formula, space group, functional, remark, result
tetragonal AgIn5Se4S4, No. 111, r2SCAN + SOC, "The undoped crystal's own electrons and holes change the coefficient by 10 μV/K or more up to 10¹⁸ per cm³ at 600 K and up to 10¹⁹ at 900 K, and the second set's often at heavier doping and lower temperature too. Those values, of which some even have their sign reversed, hang on the gap, and on giving electrons and holes the same relaxation time. r2SCAN usually makes a gap too narrow. HSE06 gives these bands a gap of 1.21 eV", undoped Seebeck coefficient (600 K) -369 μV/K; undoped Seebeck coefficient (900 K) -239 μV/K
trigonal AgScTe2, No. 164, HSE06 + SOC, -, "undoped Seebeck coefficient (a, 300 K) 424 μV/K; undoped Seebeck coefficient (a, 600 K) 183 μV/K; undoped Seebeck coefficient (a, 900 K) 97 μV/K; undoped Seebeck coefficient (c, 300 K) 209 μV/K; undoped Seebeck coefficient (c, 600 K) 96 μV/K; undoped Seebeck coefficient (c, 900 K) 108 μV/K"
cubic BaB6, No. 221, r2SCAN + SOC, "The undoped crystal's own electrons and holes change the coefficient by 10 μV/K or more up to 10¹⁹ per cm³ at 300 K, up to 10²⁰ at 600 K and up to 10²⁰ at 900 K, and the second set's often at heavier doping and lower temperature too. Those values, of which some even have their sign reversed, hang on the gap, and on giving electrons and holes the same relaxation time. r2SCAN usually makes a gap too narrow. HSE06 gives these bands a gap of 0.40 eV", undoped Seebeck coefficient (300 K) 7 μV/K; undoped Seebeck coefficient (600 K) -1 μV/K; undoped Seebeck coefficient (900 K) -11 μV/K
monoclinic Ho2Mo2C3, No. 12, r2SCAN + SOC, "The undoped crystal's own electrons and holes change the coefficient by 10 μV/K or more up to 10²¹ per cm³ at 300 K, up to 10²¹ at 600 K and up to 10²¹ at 900 K, and the second set's often at heavier doping and lower temperature too. Those values, of which some even have their sign reversed, hang on the overlap, and on giving electrons and holes the same relaxation time. r2SCAN can close a real gap", "undoped Seebeck coefficient (best conducting, 300 K) -2 μV/K; undoped Seebeck coefficient (best conducting, 600 K) -2 μV/K; undoped Seebeck coefficient (best conducting, 900 K) -1 μV/K; undoped Seebeck coefficient (second, 300 K) -12 μV/K; undoped Seebeck coefficient (second, 600 K) -18 μV/K; undoped Seebeck coefficient (second, 900 K) -19 μV/K"
NaMgSb, P4/nmm, r2SCAN + SOC, -, "undoped Seebeck coefficient (a, 600 K) -55 μV/K; undoped Seebeck coefficient (a, 900 K) -80 μV/K; undoped Seebeck coefficient (c, 600 K) -743 μV/K; undoped Seebeck coefficient (c, 900 K) -587 μV/K"
rhombohedral Li8Pb3, No. 166, r2SCAN + SOC, "The undoped crystal's own electrons and holes change the coefficient by 10 μV/K or more up to 10²⁰ per cm³ at 300 K, up to 10²¹ at 600 K and up to 10²¹ at 900 K, and the second set's often at heavier doping and lower temperature too. Those values hang on the overlap, and on giving electrons and holes the same relaxation time. r2SCAN can close a real gap. HSE06 gives these bands no gap", "undoped Seebeck coefficient (a, 300 K) 3 μV/K; undoped Seebeck coefficient (a, 600 K) 6 μV/K; undoped Seebeck coefficient (a, 900 K) 9 μV/K; undoped Seebeck coefficient (c, 300 K) -6 μV/K; undoped Seebeck coefficient (c, 600 K) -9 μV/K; undoped Seebeck coefficient (c, 900 K) -9 μV/K"
YAgSe2, P212121, r2SCAN + SOC, -, "undoped Seebeck coefficient (a, 900 K) -411 μV/K; undoped Seebeck coefficient (b, 900 K) 478 μV/K; undoped Seebeck coefficient (c, 900 K) 622 μV/K"
monoclinic InAl2Sb3, No. 9, HSE06 + SOC, -, undoped Seebeck coefficient (900 K) -241 μV/K
monoclinic SiTe2, No. 14, HSE06 + SOC, -, "undoped Seebeck coefficient (best conducting, 600 K) -285 μV/K; undoped Seebeck coefficient (best conducting, 900 K) -318 μV/K; undoped Seebeck coefficient (second, 600 K) -56 μV/K; undoped Seebeck coefficient (third, 900 K) -59 μV/K"
monoclinic ordered Bi2Te2.5Se0.5, No. 12, r2SCAN + SOC, "The undoped crystal's own electrons and holes change the coefficient by 10 μV/K or more up to 10²¹ per cm³ at 300 K, up to 10²¹ at 600 K and up to 10²¹ at 900 K, and the second set's often at heavier doping and lower temperature too. Those values, of which some even have their sign reversed, hang on the overlap, and on giving electrons and holes the same relaxation time. r2SCAN can close a real gap. HSE06 gives these bands no gap", "undoped Seebeck coefficient (best conducting, 300 K) -19 μV/K; undoped Seebeck coefficient (best conducting, 600 K) -32 μV/K; undoped Seebeck coefficient (best conducting, 900 K) -49 μV/K; undoped Seebeck coefficient (second, 300 K) -16 μV/K; undoped Seebeck coefficient (second, 600 K) -35 μV/K; undoped Seebeck coefficient (second, 900 K) -59 μV/K"
AuGaO2, R-3m, HSE06 + SOC, -, "undoped Seebeck coefficient (a, 600 K) 331 μV/K; undoped Seebeck coefficient (a, 900 K) 226 μV/K; undoped Seebeck coefficient (c, 600 K) -580 μV/K; undoped Seebeck coefficient (c, 900 K) -444 μV/K"
In2O3, Pnma, r2SCAN + SOC, "The undoped crystal's own electrons and holes change the coefficient by 10 μV/K or more up to 10¹⁸ per cm³ at 600 K and up to 10¹⁹ at 900 K, and the second set's often at heavier doping and lower temperature too. Those values, of which some even have their sign reversed, hang on the gap, and on giving electrons and holes the same relaxation time. r2SCAN usually makes a gap too narrow. HSE06 gives these bands a gap of 1.68 eV", undoped Seebeck coefficient (600 K) -661 μV/K; undoped Seebeck coefficient (900 K) -428 μV/K
hexagonal YMgIn, No. 189, HSE06 + SOC, -, "undoped Seebeck coefficient (a, 300 K) 2 μV/K; undoped Seebeck coefficient (a, 600 K) -1 μV/K; undoped Seebeck coefficient (a, 900 K) -6 μV/K; undoped Seebeck coefficient (c, 300 K) -16 μV/K; undoped Seebeck coefficient (c, 600 K) -32 μV/K; undoped Seebeck coefficient (c, 900 K) -36 μV/K"
orthorhombic SrRh2Ga2, No. 70, HSE06 + SOC, -, "undoped Seebeck coefficient (a, 300 K) -32 μV/K; undoped Seebeck coefficient (a, 600 K) 87 μV/K; undoped Seebeck coefficient (a, 900 K) 78 μV/K; undoped Seebeck coefficient (b, 300 K) -82 μV/K; undoped Seebeck coefficient (b, 600 K) -41 μV/K; undoped Seebeck coefficient (b, 900 K) -5 μV/K"
monoclinic ordered In0.5Al0.5S, No. 15, r2SCAN + SOC, "The undoped crystal's own electrons and holes change the coefficient by 10 μV/K or more up to 10¹⁸ per cm³ at 600 K and up to 10¹⁹ at 900 K, and the second set's often at heavier doping and lower temperature too. Those values hang on the gap, and on giving electrons and holes the same relaxation time. r2SCAN usually makes a gap too narrow. HSE06 gives these bands a gap of 0.92 eV", undoped Seebeck coefficient (600 K) -170 μV/K; undoped Seebeck coefficient (900 K) -124 μV/K
orthorhombic Sr2AuN, No. 63, r2SCAN + SOC, "The undoped crystal's own electrons and holes change the coefficient by 10 μV/K or more up to 10²⁰ per cm³ at 300 K, up to 10²⁰ at 600 K and up to 10²¹ at 900 K, and the second set's often at heavier doping and lower temperature too. Those values, of which some even have their sign reversed, hang on the gap, and on giving electrons and holes the same relaxation time. r2SCAN can close a real gap", "undoped Seebeck coefficient (a, 300 K) -77 μV/K; undoped Seebeck coefficient (a, 600 K) -104 μV/K; undoped Seebeck coefficient (a, 900 K) -110 μV/K; undoped Seebeck coefficient (b, 300 K) -61 μV/K; undoped Seebeck coefficient (b, 600 K) -16 μV/K"
monoclinic La3RuI3, No. 11, r2SCAN + SOC, "The undoped crystal's own electrons and holes change the coefficient by 10 μV/K or more up to 10²⁰ per cm³ at 300 K, up to 10²⁰ at 600 K and up to 10²¹ at 900 K, and the second set's often at heavier doping and lower temperature too. Those values hang on the overlap, and on giving electrons and holes the same relaxation time. r2SCAN can close a real gap. HSE06 gives these bands a gap of 0.14 eV", "undoped Seebeck coefficient (best conducting, 300 K) 1 μV/K; undoped Seebeck coefficient (best conducting, 600 K) 15 μV/K; undoped Seebeck coefficient (best conducting, 900 K) 23 μV/K; undoped Seebeck coefficient (second, 300 K) 99 μV/K; undoped Seebeck coefficient (second, 600 K) 57 μV/K; undoped Seebeck coefficient (second, 900 K) 67 μV/K"
orthorhombic ordered AgSn0.5Ge0.5S2, No. 31, r2SCAN + SOC, -, undoped Seebeck coefficient (900 K) 153 μV/K
orthorhombic ordered CaTe0.8S0.2, No. 71, r2SCAN + SOC, -, "undoped Seebeck coefficient (b, 900 K) -360 μV/K; undoped Seebeck coefficient (c, 900 K) -395 μV/K"
monoclinic LaPdScSe3, No. 11, r2SCAN + SOC, "The undoped crystal's own electrons and holes change the coefficient by 10 μV/K or more up to 10²⁰ per cm³ at 300 K, up to 10²⁰ at 600 K and up to 10²⁰ at 900 K, and the second set's often at heavier doping and lower temperature too. Those values, of which some even have their sign reversed, hang on the overlap, and on giving electrons and holes the same relaxation time. r2SCAN can close a real gap. HSE06 gives these bands a gap of 0.21 eV", undoped Seebeck coefficient (300 K) -19 μV/K; undoped Seebeck coefficient (600 K) -33 μV/K; undoped Seebeck coefficient (900 K) -49 μV/K
monoclinic SrSnSe2, No. 8, r2SCAN + SOC, "The undoped crystal's own electrons and holes change the coefficient by 10 μV/K or more up to 10¹⁸ per cm³ at 600 K and up to 10¹⁹ at 900 K, and the second set's often at heavier doping and lower temperature too. Those values hang on the gap, and on giving electrons and holes the same relaxation time. r2SCAN usually makes a gap too narrow. HSE06 gives these bands a gap of 0.62 eV", "undoped Seebeck coefficient (best conducting, 300 K) -136 μV/K; undoped Seebeck coefficient (best conducting, 600 K) -74 μV/K; undoped Seebeck coefficient (best conducting, 900 K) -52 μV/K; undoped Seebeck coefficient (second, 300 K) 118 μV/K; undoped Seebeck coefficient (second, 600 K) -3 μV/K; undoped Seebeck coefficient (second, 900 K) -30 μV/K"
monoclinic ordered SnSe0.5S1.5, No. 6, HSE06 + SOC, -, "undoped Seebeck coefficient (best conducting, 900 K) -114 μV/K; undoped Seebeck coefficient (second, 900 K) -1026 μV/K; undoped Seebeck coefficient (third, 900 K) -362 μV/K"
monoclinic Ca2Bi2O2Se3, No. 12, HSE06 + SOC, -, "undoped Seebeck coefficient (best conducting, 600 K) 372 μV/K; undoped Seebeck coefficient (best conducting, 900 K) 282 μV/K; undoped Seebeck coefficient (second, 600 K) -221 μV/K; undoped Seebeck coefficient (second, 900 K) -84 μV/K; undoped Seebeck coefficient (third, 600 K) 675 μV/K; undoped Seebeck coefficient (third, 900 K) 508 μV/K"
orthorhombic BaZnZr2N4, No. 63, HSE06 + SOC, -, "undoped Seebeck coefficient (a, 900 K) -548 μV/K; undoped Seebeck coefficient (b, 900 K) -604 μV/K; undoped Seebeck coefficient (c, 900 K) -195 μV/K"